First-principles data

| Compound | Symmetry | Method | Result |
|---|---|---|---|
| CuPt-ordered GaInSb2 | - | MACE-MPA-0 (machine-learned potential) | unit-cell volume (hexagonal axes) 395.6 Å³; number of formula units Z 3; volume per atom 32.97 Å³ |
| tetragonal AlAs3In2 | I-4m2, No. 119 | DFT (r2SCAN) | unit-cell volume 317.4 Å³; number of atoms in the cell 12 |
| L12 Rh3Sc | - | DFT (LDA) | unit-cell volume (4 atoms) 56.52 Å³; volume per atom 14.13 Å³ |
| monoclinic CuRhTe4 | P2/m, No. 10 | DFT (PBEsol) | unit-cell volume 142.3 Å³; number of formula units Z 1 |
| monoclinic MgPt2Si2 | C2/m, No. 12 | DFT (PBEsol) | unit-cell volume (10 atoms) 163.5 Å³ |
| AgGeNO | Pmc21 | mBEEF | unit-cell volume (8 atoms) 120.3 Å³ |
| hexagonal NpCl3 (neptunium trichloride) | P6_3/m, No. 176 | DFT (PBEsol) | unit-cell volume (8 atoms) 192.7 Å³ |
| cubic In2Rh | Fm-3m, No. 225 | hybrid DFT (HSE06) | unit-cell volume (Z = 4) 252.0 Å³ |
| Ta3Zn2InC | Fd-3m | DFT (r2SCAN) | unit-cell volume 1686 Å³; number of atoms in the cell 112 |
| triclinic As3GaIn2 | P1, No. 1 | DFT (PBE) | unit-cell volume (Z = 2) 331.0 Å³ |
| B20 osmium monosilicide | - | DFT (r2SCAN) | unit-cell volume (Z = 4) 107.7 Å³ |
| LaAu2Ga2 | I4/mmm | DFT (LDA) | unit-cell volume (10 atoms) 199.8 Å³; volume per atom 19.98 Å³ |